| crystal | symmetry | functional | remark | heat of formation [eV atom⁻¹] | experiment |
|---|---|---|---|---|---|
| Cu3SbTe3Se | Cm | PBEsol | - | -0.05 | - |
| potassium palladium hydride (K₃PdH₅) | P4/mbm | r²SCAN | - | -0.34 | - |
| Ca2Ir2In | Immm | r²SCAN | - | -0.56 | - |
| Sc₃CI₅ | P-1 | r²SCAN+rVV10 | - | -1.31 | - |
| intermetallic Tc₂Al | I4/mmm | r²SCAN | - | -0.46 | - |
| hafnium titanium nickel silicide (HfTiNi₂Si₂) | R3m | SCAN | doubtful: it includes the strain energy of another functional's geometry | -0.85 | - |
| mercury lead tin sulfide (HgPb₂SnS₄) | Cmmm | r²SCAN | - | -0.43 | - |
| sodium oxide (Na₂O₂) | P-62m | r²SCAN+rVV10 | - | -1.24 | formation enthalpy -510.9 kJ/mol (298 K) |
| Bi₃Te₂Se₂ | C2/m | r²SCAN+rVV10 | - | -0.27 | - |
| CsRbCd2SbP | P-3m1 | PBEsol | - | -0.31 | - |
| scandium hafnium nitride (Sc₅Hf₃N₈) | R-3m | r²SCAN | - | -2.15 | - |
| bismuth sulfide (BiS₂) | C2/c | r²SCAN | - | -0.24 | - |